Calculated properties

Cu3PSe4 in Pmn21 by r²SCAN+rVV10 -> volume of the conventional unit cell (16 atoms) 321.8 Å³
Ba₃AgTa₂O₉ in C2/m by r2SCAN meta-GGA -> volume of the conventional unit cell 434.1 Å³, number of formula units Z 2
CuBr₃ in R3̄m by DFT (PBEsol) -> volume of the conventional unit cell (hexagonal axes) 303.3 Å³, number of formula units Z 3, volume per atom 25.27 Å³
Sc₂TiGeC in P4/mmm by MACE-MPA-0 (machine-learned potential) -> volume of the conventional unit cell 82.82 Å³, number of formula units Z 1, volume per atom 16.56 Å³
Ru₃CuSi₂ in P4/mmm by DFT (PBEsol) -> volume of the conventional unit cell 74.39 Å³, number of atoms in the cell 6
fcc ruthenium by DFT (PBE) -> volume of the conventional unit cell 55.34 Å³, number of atoms in the cell 4
VRu in Cmmm by HISS -> volume of the conventional unit cell (8 atoms) 104.7 Å³
Rb₂HfBrI₅ in I4mm by r²SCAN+SOC -> volume of the conventional unit cell 769.0 Å³, number of formula units Z 2, volume per atom 42.72 Å³
RuB2-type osmium diboride by DFT (PBEsol) -> volume of the conventional unit cell 54.57 Å³, number of formula units Z 2, volume per atom 9.095 Å³
NiPt₃Al₈ in Pm3̄m by BEEF-vdW -> volume of the conventional unit cell 204.8 Å³, number of atoms in the cell 12, volume per atom 17.07 Å³
bismuth selenide (Bi₂Se₃) in P31c by r2SCAN meta-GGA -> volume of the conventional unit cell (Z = 4) 616.5 Å³
Mn₃Co₂Ge₅ in C2/m by r2SCAN meta-GGA -> volume of the conventional unit cell 1153 Å³, number of formula units Z 8